{"compound": "La2MnIr3P4 (lanthanum manganese iridium phosphide)", "space_group": "P-4m2", "system": "Mo_Mn defect, substitution level 1/4", "method": "PBEsol+DMFT", "largest paramagnetic-state d-shell local moment at long times [μ_B]": 3.070, "largest instantaneous d-shell magnetic moment [μ_B]": 3.328}
{"compound": "CaN", "space_group": "C2/m", "system": "at 300 K", "method": "DFT-r2SCAN", "percentage ratio of third-order to harmonic forces under classical thermal sampling": 20, "percentage contribution of tunneling to thermal conductivity": 3}
{"compound": "R-3m RbLuO2(0001) on P-4m2 AlInP2(100) [zincblende (110)]", "method": "r2SCAN+rVV10 with HSE06 band edges", "Ev(RbLuO2) - Ev(AlInP2) [eV]": 0.93, "Ec(RbLuO2) - Ec(AlInP2) [eV]": 3.91}
{"compound": "amorphous Al85Hf15 oxide", "method": "r2SCAN+rVV10", "remark": "a learned potential made the glass", "mass density [g/cm³]": 4.466, "Young's modulus of elasticity [GPa]": 160.633, "average coordination number of the cations": 4.938, "bond length averaged over all bonds [Å]": 1.873, "energy of formation ΔEf [eV atom⁻¹]": -3.305}
{"compound": "YRh4B4", "space_group": "P42/n", "method": "DFT-r2SCAN", "⟨V_Bader⟩(Y) [Å³]": 14.8, "⟨V_Bader⟩(Rh) [Å³]": 16.0, "⟨V_Bader⟩(B) [Å³]": 8.2}
{"compound": "YZrNbN3 (yttrium zirconium niobium nitride)", "space_group": "P2_1/m", "method": "DFT-r2SCAN", "DOS(EF) [per eV per atom]": 0.29}
{"compound": "ScCu on AlAs(001)", "method": "DFT-r2SCAN", "interfacial energy γ [J m-2]": -0.16}
{"compound": "Ba2NiIrIn4 intermetallic", "space_group": "Amm2", "method": "DFT-r2SCAN", "DOS(EF) (with SOC) [per eV per atom]": 0.51}